Simulation summary

dirubidium selenide (Rb2Se) (P-62m), gap: HSE06, wavelength: 589, thickness: 500; r²SCAN+rVV10 with independent particles and HSE06's gap, where absorption reaches 1 per μm; photon energy at which absorption reaches 1 per μm: 2.70 eV
CsNa2BP2 (I4/mmm), gap: HSE06, wavelength: 589, thickness: 500; r²SCAN with independent particles and HSE06's gap, where absorption reaches 1 per μm (remark: by direct transitions alone, 0.23 eV above the indirect gap); photon energy at which absorption reaches 1 per μm: 2.92 eV
cesium tin tribromide (CsSnBr3) (Cmcm); r²SCAN+rVV10 with independent particles and HSE06's gap, where absorption reaches 1 per μm (remark: by direct transitions alone, 0.10 eV above the indirect gap); photon energy at which absorption reaches 1 per μm: 2.67 eV
LiCaP (P4/nmm); r²SCAN+rVV10 with independent particles and HSE06's gap, where absorption reaches 1 per μm (remark: by direct transitions alone, 0.07 eV above the indirect gap); photon energy at which absorption reaches 1 per μm: 1.85 eV
tellurantimony (antimony tritelluride); r²SCAN+D4 with independent particles and r²SCAN+D4's gap, where absorption reaches 1 per μm; photon energy at which absorption reaches 1 per μm: 0.52 eV
In3SnPSe3 (P3m1); an independent-particle absorption spectrum (r²SCAN, shifted to HSE06's gap) (remark: by direct transitions alone, 0.09 eV above the indirect gap); photon energy at which absorption reaches 1 per μm: 0.93 eV
CsBr4Cl (P21/m); r²SCAN+rVV10 with independent particles and HSE06's gap, where absorption reaches 1 per μm (remark: by direct transitions alone, 0.43 eV above the indirect gap); photon energy at which absorption reaches 1 per μm: 3.37 eV
2H-MoTe2 (P63/mmc); an independent-particle absorption spectrum (r²SCAN+D4, shifted to HSE06's gap) (remark: by direct transitions alone, 0.18 eV above the indirect gap); photon energy at which absorption reaches 1 per μm: 1.40 eV
AgCoS2 (R-3m), gap: own, wavelength: 2000, thickness: 500; r²SCAN+rVV10 with independent particles and r²SCAN+rVV10's gap, where absorption reaches 1 per μm (remark: by direct transitions alone, 0.63 eV above the indirect gap); photon energy at which absorption reaches 1 per μm: 1.22 eV
CsTaB2O6 (Amm2), gap: HSE06, wavelength: 589, thickness: 500; r²SCAN with independent particles and HSE06's gap, where absorption reaches 1 per μm (remark: by direct transitions alone, 0.59 eV above the indirect gap); photon energy at which absorption reaches 1 per μm: 5.42 eV
CrVO4-type indium(III) phosphate; r²SCAN with independent particles and G0W0's gap, where absorption reaches 1 per μm (remark: by direct transitions alone, 1.62 eV above the indirect gap); photon energy at which absorption reaches 1 per μm: 7.26 eV
uranyl difluoride (UO2F2) (R-3m); r²SCAN+rVV10 with independent particles and HSE06's gap, where absorption reaches 1 per μm (remark: 0.43 eV above the gap); photon energy at which absorption reaches 1 per μm: 5.43 eV
Ga3Nb3Si2O13 (P-62m); r²SCAN with independent particles and HSE06's gap, where absorption reaches 1 per μm (remark: 0.57 eV above the gap); photon energy at which absorption reaches 1 per μm: 2.71 eV
SbTeI (C2/m); an independent-particle absorption spectrum (r²SCAN+D4, shifted to HSE06's gap) (remark: by direct transitions alone, 0.49 eV above the indirect gap); photon energy at which absorption reaches 1 per μm: 1.72 eV
Rb2NiBr6 (I4/mmm); r²SCAN+rVV10 with independent particles and r²SCAN+rVV10's gap, where absorption reaches 1 per μm (remark: by direct transitions alone, 0.12 eV above the indirect gap); photon energy at which absorption reaches 1 per μm: 0.44 eV
terbium sesquioxide (Tb2O3) (C2/m), gap: HSE06, wavelength: 589, thickness: 500; PBE with independent particles and HSE06's gap, where absorption reaches 1 per μm (remark: by direct transitions alone, 0.25 eV above the indirect gap); photon energy at which absorption reaches 1 per μm: 5.82 eV
Cs3Na2LiSb2 (P63/mmc), gap: HSE06, wavelength: 589, thickness: 50; r²SCAN with independent particles and HSE06's gap, where absorption reaches 1 per μm (remark: 0.36 eV above the gap); photon energy at which absorption reaches 1 per μm: 1.42 eV
NaSnTeI (P4/nmm); r²SCAN+rVV10 with independent particles and G0W0's gap, where absorption reaches 1 per μm; photon energy at which absorption reaches 1 per μm: 0.83 eV
BaSb2S4 (C2/m); r²SCAN+rVV10 with independent particles and HSE06's gap, where absorption reaches 1 per μm (remark: by direct transitions alone, 0.21 eV above the indirect gap); photon energy at which absorption reaches 1 per μm: 0.85 eV
K3NbS4 (I-43m); r²SCAN with independent particles and HSE06's gap, where absorption reaches 1 per μm; photon energy at which absorption reaches 1 per μm: 3.12 eV
BaGeN2 (Cmce); r²SCAN with independent particles and HSE06's gap, where absorption reaches 1 per μm (remark: 0.43 eV above the gap); photon energy at which absorption reaches 1 per μm: 3.84 eV